[DFT (r2SCAN)] CuMo2O7 in C2/c, no. 15 (remark: the magnetic order is undecided): total spin moment = 0.00 μB/formula unit
[r²SCANh] Cu4TiS4 in I-42m, no. 121: total spin moment = 0.00 μB/formula unit
[DFT (r2SCAN)] CoNi2Ge2 in P212121, no. 19: total spin moment = 0.00 μB/formula unit
[r²SCAN+rVV10] Ir4Bi3Sb2S3 in R3, no. 146: total spin moment = 0.00 μB/formula unit
[DFT (LDA)] cubic SrMn7O12: total spin moment = 26.58 μB/formula unit
[DFT (r2SCAN)] RhSn2 in I4/mcm: total spin moment = 0.00 μB/formula unit
[r²SCAN+rVV10] Pd3Te4 in P-3m1, no. 164: total spin moment = 0.00 μB/formula unit
[vdW-DF3-opt2] Ga(OH)2F in P212121: total spin moment = 0.00 μB/formula unit
[DFT (r2SCAN)] Ca3Ir4Ge4 in I-43m: total spin moment = 0.00 μB/formula unit
[DFT-PBEsol] CrCoNi2 in P4/mmm, no. 123 (remark: doubtful; another spin order may be lower): total spin moment = 1.14 μB/formula unit
[DFT (r2SCAN)] NaAgSiF6 in Immm, no. 71: total spin moment = 0.00 μB/formula unit
[optB86b-vdW] SnI2 in P-3m1, no. 164: total spin moment = 0.00 μB/formula unit
[DFT (r2SCAN)] CoSiO3 in Pbca, no. 61: total spin moment = 0.00 μB/formula unit
[DFT (r2SCAN)] Pd13Pt3 in Amm2, no. 38: total spin moment = 6.66 μB/formula unit
[hybrid DFT (HSE06)] PbMn2Cl6 in P-31m, no. 162 (remark: other calculations of this phase find no net moment): total spin moment = 10.00 μB/formula unit
[r²SCAN+rVV10] Nb2PS2 in P63/mmc, no. 194: total spin moment = 0.00 μB/formula unit
[DFT (r2SCAN)] Co3PdPtCu in C2, no. 5: total spin moment = 6.53 μB/formula unit
[DFT-PBEsol] HfNi4Pd in F-43m, no. 216: total spin moment = 0.00 μB/formula unit
[AM05] Nb2WVO8 in Cmm2, no. 35 (remark: not the ground state): total spin moment = 2.25 μB/formula unit
[DFT (r2SCAN)] Ra3Pd2PtCd3 in P-62m, no. 189: total spin moment = 0.00 μB/formula unit
[DFT (r2SCAN)] Zr2BAs in R-3m, no. 166: total spin moment = 0.00 μB/formula unit
[HSE06+D3] ZrCl2 in P63/mmc, no. 194: total spin moment = 0.00 μB/formula unit
[BEEF-vdW] L10 NiZn in P4/mmm, no. 123: total spin moment = 0.00 μB/formula unit
[DFT (LDA)] CoO in P63mc, no. 186 (remark: not the ground state): total spin moment = 0.97 μB/formula unit